First-principles data

BeB2O4 [I-4] was studied in GGA-PBE, where its volume of the conventional unit cell equals 99.12 Å³ and its number of atoms in the cell equals 14.
Within r2SCAN+D3(BJ), O4ScTa [P2/m] is found to have a volume of the conventional unit cell of 78.63 Å³, a number of atoms in the cell of 6 and a volume per atom of 13.10 Å³.
Ge2O7Ta2 [Cmc21] was studied in HSE, where its volume of the conventional unit cell (Z = 4) equals 584.3 Å³.
Within r²SCAN, alpha-Ga2O3 [R-3c] is found to have a volume of the conventional unit cell (hexagonal axes, 30 atoms) of 289.2 Å³.
Al10HfMn2 [Cmcm] was studied in r²SCAN, where its volume of the conventional unit cell (Z = 4) equals 797.7 Å³.
Within GGA-PBE, Si2GeSn [P3m1] is found to have a volume of the conventional unit cell (4 atoms) of 99.60 Å³.
BaLaSi2Zn2 [P-3m1] was studied in SevenNet-l3i5 (machine-learned potential), where its volume of the conventional unit cell equals 147.9 Å³ and its number of formula units Z equals 1.
AlMnRuTa [F-43m] was studied in PET-OMat-S (machine-learned potential), where its volume of the conventional unit cell equals 227.1 Å³, its number of formula units Z equals 4 and its volume per atom equals 14.19 Å³.
GaNb5 [P2/m] was studied in optPBE-vdW, where its volume of the conventional unit cell equals 106.2 Å³ and its number of atoms in the cell equals 6.
Within DFT-LDA, cubic perovskite RbMgF3 [Pm-3m] is found to have a volume of the conventional unit cell of 63.11 Å³ and a number of formula units Z of 1.
NbS2Se2W [C2/m] was studied in r2SCAN+D3(BJ), where its volume of the conventional unit cell equals 482.6 Å³ and its number of formula units Z equals 4.
Ga7Te10 [R32] was studied in r²SCAN, where its volume of the conventional unit cell (hexagonal axes, 102 atoms) equals 3319 Å³.
BaBiFSr [P4/nmm] was studied in r2SCAN+D4, where its volume of the conventional unit cell (Z = 2) equals 262.0 Å³.
B13C2 [R-3m] was studied in MACE-MPA-0 (machine-learned potential), where its volume of the conventional unit cell (hexagonal axes, Z = 3) equals 334.0 Å³ and its volume per atom equals 7.423 Å³.
F7LaV [P-1] was studied in r2SCAN+U+rVV10, where its volume of the conventional unit cell (36 atoms) equals 522.7 Å³.
Within PET-OMat-S (machine-learned potential), Ta4RhCo [P4/mcc] is found to have a volume of the conventional unit cell of 197.0 Å³ and a number of atoms in the cell of 12.
BiSc2Te3Y2 [Cmmm] was studied in GGA-PBEsol, where its volume of the conventional unit cell (Z = 2) equals 431.1 Å³.
Within PET-OMat-S+D3(BJ) (machine-learned potential), PtS2Se2Sn [C2/m] (remark: doubtful: it relaxed to a cell whose proportions differ from the given one's by over 8%) is found to have a volume of the conventional unit cell (Z = 4) of 507.1 Å³ and a volume per atom of 21.13 Å³.
Ca3Hg [Pnma] was studied in r²SCAN, where its volume of the conventional unit cell equals 561.6 Å³ and its number of formula units Z equals 4.
Within r²SCAN, Fe3Ni2 [Pmna] is found to have a volume of the conventional unit cell (10 atoms) of 114.0 Å³ and a volume per atom of 11.40 Å³.
perovskite-type RbNbO3 [Amm2] was studied in GGA-PBEsol, where its volume of the conventional unit cell (Z = 2) equals 134.4 Å³ and its volume per atom equals 13.44 Å³.
Within r2SCAN+rVV10, FeO3Rh [R-3] is found to have a volume of the conventional unit cell (hexagonal axes, 30 atoms) of 309.3 Å³.
BrCl5K2Os [I4mm] was studied in GGA-PBE, where its volume of the conventional unit cell equals 511.3 Å³, its number of formula units Z equals 2 and its volume per atom equals 28.40 Å³.
Nb2InC MAX phase [P63/mmc] was studied in MS-PBEl, where its volume of the conventional unit cell equals 125.8 Å³ and its number of formula units Z equals 2.